Simulation summary

## Rb2RuO4 [P21/c]
r²SCAN results
density: 4.00 g/cm³
cohesive energy per atom: 4.21 eV/atom

## non-crystalline Fe₀.₇₁Zr₀.₁₅Co₀.₁₄
r²SCAN results
remark: a learned potential made the glass
density: 7.616 g/cm³
ΔE_form: 0.042 eV/atom

## Al₀.₃₆Si₀.₃Hf₀.₂₇Ti₀.₀₇O₁.₈₂ glass
r2SCAN+rVV10 results
remark: a learned potential made the glass
density: 4.631 g/cm³
Young modulus: 102.606 GPa
average coordination number of the cations: 4.759
bond length averaged over all bonds: 1.859 Å
ΔE_form: -3.247 eV/atom

## GdInAl₂ [P4/mmm]
PBEsol results
density: 6.549 g/cm³
average nearest-neighbor distance ⟨dNN⟩: 3.069 Å
unit cell dimension a: 4.389 Å
length of lattice vector c: 4.292 Å
avg. distance from Gd to its 12 NNs: 3.081 Å

## Mg₂NiN₂ [C2/m]
r²SCAN results
density: 3.741 g/cm³
average nearest-neighbor distance ⟨dNN⟩: 1.923 Å
unit cell dimension a: 10.41 Å
length of lattice vector b: 4.103 Å
length of lattice vector c: 6.679 Å
β angle of the conventional unit cell: 122.7 deg

## ZrOSe [P4/nmm]
r2SCAN+rVV10 results
density: 6.06 g/cm³
energy relative to competing phases: 9 meV per atom
cohesive energy per atom: 6.52 eV/atom

## AgNb₃O₈ [Ibam]
r²SCAN results
density: 6.33 g/cm³
energy relative to competing phases: 9 meV per atom
cohesive energy per atom: 6.29 eV/atom

## NaZnBi6 [R-3m]
r²SCAN results
density: 8.27 g/cm³
energy relative to competing phases: 36 meV per atom
cohesive energy per atom: 2.10 eV/atom
electronic DOS g(EF): 0.20 per eV per atom

## Zn3SeS2 [Cc]
r²SCAN results
density: 4.56 g/cm³
energy relative to competing phases: 6 meV per atom
cohesive energy per atom: 3.06 eV/atom

## NaAlTe₂ [I4/mcm]
r2SCAN+rVV10 results
density: 4.42 g/cm³

## V₂C [P3̄m1]
r²SCAN results
density: 5.86 g/cm³
energy relative to competing phases: 12 meV per atom
cohesive energy per atom: 6.21 eV/atom
electronic DOS g(EF): 0.35 per eV per atom
measured: density = 5.75 g/cm³ (Mo2C type, x-ray)

## Y₂Ag₂Cd₃ [C2/m]
r²SCAN results
density: 7.655 g/cm³
average nearest-neighbor distance ⟨dNN⟩: 2.883 Å
unit cell dimension a: 10.03 Å
length of lattice vector b: 4.627 Å
length of lattice vector c: 7.283 Å
β angle of the conventional unit cell: 110.3 deg

## TiCr₂B₄ [Immm]
r²SCAN results
density: 5.43 g/cm³

## amorphous Ca40Si38Al22 oxide
r2SCAN+rVV10 results
remark: a learned potential made the glass
density: 2.76 g/cm³

## CuMnO₂ [Pnma]
r2SCAN+U results
density: 5.38 g/cm³
energy relative to competing phases: 9 meV per atom
measured: CuMnO2 (crednerite, C2/m): density = 5.3 g/cm³

## Ca₂FePdO₆ [P2₁/c]
r2SCAN+U results
density: 5.03 g/cm³
energy relative to competing phases: 42 meV per atom
electronic DOS g(EF): 0.52 per eV per atom

## Fe₄CoB₂P [I4/mcm]
r²SCAN results
density: 7.35 g/cm³
energy relative to competing phases: 59 meV per atom
cohesive energy per atom: 5.16 eV/atom
electronic DOS g(EF): 0.79 per eV per atom

## Sn₀.₅₆Hf₀.₂₃Al₀.₂₁O₁.₈₉ glass
r2SCAN+rVV10 results
remark: a learned potential made the glass
density: 6.68 g/cm³

## UZr₂O₆ [C2/m]
PBEsol results
density: 6.814 g/cm³
average nearest-neighbor distance ⟨dNN⟩: 2.050 Å
unit cell dimension a: 10.68 Å
length of lattice vector b: 3.881 Å
length of lattice vector c: 7.039 Å
β angle of the conventional unit cell: 120.3 deg

## amorphous Ta59Ba23Si18 oxide
r2SCAN+rVV10 results
remark: a learned potential made the glass
density: 6.387 g/cm³
Young modulus: 75.676 GPa
average coordination number of the cations: 5.921
bond length averaged over all bonds: 2.204 Å
ΔE_form: -3.139 eV/atom

## Pt₃Au₃NiSn [Amm2]
r²SCAN results
density: 17.27 g/cm³
average nearest-neighbor distance ⟨dNN⟩: 2.760 Å
unit cell dimension a: 3.909 Å
length of lattice vector b: 8.076 Å
length of lattice vector c: 8.243 Å
mean Au-site bond distance (CN = 12): 2.855 Å

## Fe3Ni12Zn [P4/mmm]
r²SCAN results
density: 8.95 g/cm³
energy relative to competing phases: 0 meV per atom
cohesive energy per atom: 4.59 eV/atom
electronic DOS g(EF): 0.48 per eV per atom

## Cu₅TeS₄ [Pc]
r²SCAN results
density: 5.19 g/cm³
energy relative to competing phases: 11 meV per atom
cohesive energy per atom: 3.60 eV/atom
electronic DOS g(EF): 0.66 per eV per atom

## silicon magnesium oxynitride glass (Mg/(Si+Mg) = 0.22, N/(N+O) = 0.78)
r2SCAN+rVV10 results
remark: a learned potential made the glass
density: 2.96 g/cm³